PBEsol+DMFT predicts that the neutral Ta vacancy (V_Ta) (next to 12 Co, 1 Mo and 3 Nb) in Co8MoNbTa2 (P3m1) (36-atom simulation cell) has a largest long-lived d-shell local moment in the paramagnetic state of 0.346 μ_B and a maximum equal-time d-shell moment of 1.812 μ_B. PBEsol+DMFT predicts that TiHfSSe3 (P3m1) has a largest long-lived d-shell local moment in the paramagnetic state of 0.063 μ_B, a maximum equal-time d-shell moment of 1.453 μ_B and a quasiparticle mass renormalization of 1.082. PBEsol+DMFT predicts that TiZrSr2N4 (P4mm) has a largest long-lived d-shell local moment in the paramagnetic state of 0.029 μ_B and a maximum equal-time d-shell moment of 1.357 μ_B. PBEsol+DMFT predicts that the (10-10) face of Sn3CuAuCo (P-3m1) (film thickness 3.5 Å) has a largest long-lived d-shell local moment in the paramagnetic state of 1.138 μ_B, a maximum equal-time d-shell moment of 1.563 μ_B and a quasiparticle mass renormalization of 3.511. PBEsol+DMFT predicts that Co2Mn2Y (I4/mmm) ((110) biaxial strain, ε∥ = +1%, ε⊥ = 0) has a largest long-lived d-shell local moment in the paramagnetic state of 3.323 μ_B and a maximum equal-time d-shell moment of 3.536 μ_B. PBEsol+DMFT gives a (10-11) film of Ni2AuIn4 (about 7 Å thick (on the ordered crystal's own axes)) a largest long-lived d-shell local moment in the paramagnetic state of 0.049 μ_B, a maximum equal-time d-shell moment of 0.950 μ_B and a quasiparticle mass renormalization of 1.141. PBEsol+DMFT gives V3C (Cmcm) a largest long-lived d-shell local moment in the paramagnetic state of 0.108 μ_B and a maximum equal-time d-shell moment of 1.809 μ_B. PBEsol+DMFT predicts that NbScP (Pnma) has a largest long-lived d-shell local moment in the paramagnetic state of 0.073 μ_B, a maximum equal-time d-shell moment of 1.720 μ_B and a quasiparticle mass renormalization of 1.048. PBEsol+DMFT gives Fe3Ge (Pm-3n) a largest long-lived d-shell local moment in the paramagnetic state of 1.703 μ_B, a maximum equal-time d-shell moment of 2.306 μ_B and a quasiparticle mass renormalization of 4.136. PBEsol+DMFT predicts that Bi2ZnNb6 (P-62m) has a largest long-lived d-shell local moment in the paramagnetic state of 0.108 μ_B, a maximum equal-time d-shell moment of 1.772 μ_B and a quasiparticle mass renormalization of 1.125. PBEsol+DMFT gives CoIr2Cr (Pmmn) a largest long-lived d-shell local moment in the paramagnetic state of 0.260 μ_B, a maximum equal-time d-shell moment of 1.994 μ_B and a quasiparticle mass renormalization of 1.297. PBEsol+DMFT predicts that TiPtSe4 (P-3m1) (on the lattice of TiPtS4) has a largest long-lived d-shell local moment in the paramagnetic state of 0.086 μ_B, a maximum equal-time d-shell moment of 1.496 μ_B and a quasiparticle mass renormalization of 1.081.